Task: estimate the DFT (LDA) result for Y4Se3STe2 (space group C2).
Answer: volume of the unit cell 592.6 Å³ and number of formula units Z 2

Q: What does r2SCAN+rVV10 give for TiCo2Al5 (space group P2/m)?
A: The unit cell volume is 108.9 Å³, the number of atoms in the cell is 8 and the volume per atom is 13.62 Å³.

Q: What does DFT-PBE give for LuMn₅Sn (space group Pnma, orthorhombic)?
A: The conventional cell volume is 422.0 Å³ and the number of atoms in the cell is 28.

Task: estimate the DFT-r2SCAN result for ordered LiAl₀.₅Ga₀.₅O₂ (space group Pc, monoclinic).
Answer: unit cell volume (16 atoms) 166.3 Å³